First-principles data

[AMSET without the carriers' screening of phonons (r2SCAN's bands fitted to HSE06's, with spin-orbit coupling)] trigonal zirconium(IV) selenide (ZrSe2) [P-3m1], temperature: 600, bands: hse06, carriers: electrons, doping: 19: Seebeck coefficient with 10¹⁹ electrons per cm³ at 600 K by AMSET = -415 μV/K, peak power factor with electrons at 600 K by AMSET = 22.4 μW/(cm K²), peak power factor with electrons at 600 K by AMSET along the best axis = 33.5 μW/(cm K²), ratio of the best axis's peak power factor with electrons at 600 K by AMSET to the worst axis's at that doping = 24.9, peak figure of merit with electrons at 600 K for an assumed lattice = 0.66
[AMSET without the carriers' screening of phonons (r2SCAN's bands fitted to HSE06's, with spin-orbit coupling)] Ga4GeSb2Se [I-42m]: Seebeck coefficient with 10¹⁹ electrons per cm³ at 600 K by AMSET = -203 μV/K, rate at which polar phonons scatter electrons in the pure crystal at 600 K = 15.6 per ps
[AMSET without the carriers' screening of phonons (r2SCAN's bands fitted to HSE06's, with spin-orbit coupling)] rhombohedral ordered HgW1.5Mo0.5Se3S [R-3m]: Seebeck coefficient with 10¹⁹ electrons per cm³ at 600 K by AMSET = -483 μV/K, rate at which polar phonons scatter electrons in the pure crystal at 600 K = 12.0 per ps